First-principles data

Within r2SCAN, Au3B2 (R-3c, rhombohedral) (at the lattice parameters of Pt3B2) is found to have a density of states within about 0.2 eV of the Fermi level of 0.322 states/eV per atom.

Within HSE06, Cu2InAlSeS3 (P1, triclinic) is found to have a computed band gap of 1.93 eV.